1. ordered Na1.5Li0.5ZnS2 in Imm2: MACE-MPA-0 (machine-learned potential) unit cell volume (20 atoms) 423.0 Å³
2. BeCdSi2As4 in I-4: r²SCAN+rVV10 unit cell volume 338.7 Å³, number of atoms in the cell 16
3. CoMoSi2 in P4/mmm: r2SCAN unit cell volume (Z = 1) 48.96 Å³, volume per atom 12.24 Å³
4. α-Sn in Fd-3m: SCAN unit cell volume 279.0 Å³, number of atoms in the cell 8